Calculated properties

Formula	Space group	Theory	Remark	Result
Hg$_4$STe$_3$	R3m, No. 160	GGA-PBEsol	-	volume of the conventional unit cell (hexagonal axes) 770.7 Å³; number of formula units Z 3
indium aluminum nitride InAlN$_2$	P3m1, No. 156	LAK	-	unit cell volume 53.05 Å³; number of atoms in the cell 4; volume per atom 13.26 Å³
vanadium boride V$_3$B$_2$	P4/mbm, No. 127	GGA-PBEsol	-	cell volume (Z = 2) 96.32 Å³; volume per atom 9.632 Å³
zinc blende InBi	-	r2SCAN+rVV10	-	unit cell volume 302.7 Å³; number of formula units Z 4
ZnTa2O6	Imm2	r2SCAN+rVV10	-	volume of the conventional unit cell (18 atoms) 215.1 Å³
K2CaTiS4	P2/m	PET-OMat-S (machine-learned potential)	-	unit-cell volume 192.0 Å³; number of formula units Z 1
barium neodymium titanium oxide BaNd$_2$Ti$_3$O$_{10}$	P2$_1$/m, No. 11	GGA-PBEsol	it relaxed far from the starting structure	cell volume V (64 atoms) 826.2 Å³; volume per atom 12.91 Å³
LiAs$_3$O$_8$	C2/m, No. 12	CHGNet 0.3.0 (machine-learned potential)	-	unit cell volume (Z = 2) 294.6 Å³
sodium strontium chloride Na$_5$SrCl$_7$	Cmcm, No. 63	r²SCAN	-	unit cell volume (52 atoms) 1220 Å³; volume per atom 23.46 Å³
gallium bromide GaBr$_3$	P2$_1$/c, No. 14	BEEF-vdW	-	unit cell volume 619.8 Å³; number of atoms in the cell 16
magnesium gallium bromide MgGaBr$_3$	R$\bar{3}$, No. 148	vdW-DF3-opt2	-	unit-cell volume (hexagonal axes, Z = 6) 882.0 Å³
intermetallic Ca$_3$Zn$_2$Ga	P4/mmm, No. 123	WC	-	cell volume (Z = 1) 140.9 Å³
intermetallic IrAl	P2$_1$3, No. 198	PET-OMat-S (machine-learned potential)	-	unit cell volume 114.0 Å³; number of atoms in the cell 8
calcium cadmium oxide Ca$_3$CdO$_4$	I4/mmm, No. 139	r²SCAN	-	conventional cell volume (Z = 2) 216.8 Å³
tetragonal LaC$_2$	I4/mmm, No. 139	AM05	-	unit cell volume 99.12 Å³; number of atoms in the cell 6; volume per atom 16.52 Å³
Te$_2$O$_5$	P2$_1$2$_1$2, No. 18	HSE	-	conventional cell volume (28 atoms) 408.5 Å³
intermetallic CaPd$_5$AlGa	Cmcm, No. 63	GGA-PBEsol	-	volume of the conventional unit cell (32 atoms) 494.8 Å³
intermetallic TaRuCoNi	F$\bar{4}$3m, No. 216	PBE+rVV10L	-	unit-cell volume 216.2 Å³; number of atoms in the cell 16
indium antimonide InSb	P$\bar{6}$m2, No. 187	MACE-MPA-0 (machine-learned potential)	-	unit cell volume 55.21 Å³; number of formula units Z 1
Hg$_4$CdSeTe$_4$	I$\bar{4}$, No. 82	r²SCAN	-	volume of the unit cell 685.4 Å³; number of formula units Z 2
La$_3$Ti$_2$Ge$_4$N$_{11}$	Pc, No. 7	r²SCAN	-	conventional cell volume 584.4 Å³; number of atoms in the cell 40; volume per atom 14.61 Å³
In3As2Sb	P3m1	WC	-	volume of the unit cell (Z = 1) 180.6 Å³
MgCo$_6$Si$_4$Ge$_2$	P3m1, No. 156	GGA-PBEsol	-	conventional cell volume (Z = 1) 154.9 Å³; volume per atom 11.92 Å³
Ti2V3Ni	R-3m	AM05	-	unit cell volume (hexagonal axes) 247.7 Å³; number of atoms in the cell 18